| formula | symmetry | case | functional | result |
|---|---|---|---|---|
| BiSbSe2Te | No. 160 | isolated sheet, 1-layer slab | r2SCAN+D3(BJ) | cleavage energy Ecl 0.3 J/m^2 |
| TlAgTe | Pnma | - | DFT-r2SCAN | high-frequency relative permittivity 14.74; lowest zone-center optical phonon frequency 22 cm^-1; maximum zone-center phonon frequency with LO-TO splitting 128 cm^-1; mean wavenumber of the polar vibrational modes 42 cm^-1 |